Computed values

TlAgF4 in R-3m by HSEsol => unit cell volume (hexagonal axes) 253.4 Å³, number of atoms in the cell 18
Al2 Ge1 N4 Zn1 in I$\bar{4}$2m by r²SCAN => unit cell volume 174.2 Å³, number of formula units Z 2, volume per atom 10.89 Å³
KNaFeF4 in I4mm by PET-OMat-S (machine-learned potential) => unit cell volume (Z = 2) 218.5 Å³, volume per atom 15.61 Å³
Ba1 S12 Sr1 in C2 by MACE-MPA-0 (machine-learned potential) => unit-cell volume (28 atoms) 803.5 Å³
ScYO3 in C2/m by PBEsol => volume of the unit cell 266.9 Å³, number of atoms in the cell 20
C$_{10}$H$_{12}$As$_{2}$O$_{4}$ in P$\bar{1}$ by HSE06+D3 => unit cell volume (Z = 1) 314.8 Å³
S1 Ta1 in R$\bar{3}$m by PBE => cell volume V (hexagonal axes, 12 atoms) 256.6 Å³
Cu2 S4 Ta1 Tl1 in Ama2 by r²SCAN => unit cell volume (32 atoms) 753.3 Å³